Calculated properties

crystal; symmetry; system; method; surface energy [J/m²]
SiSF8; P-4; (211) surface; r²SCAN+rVV10; 0.08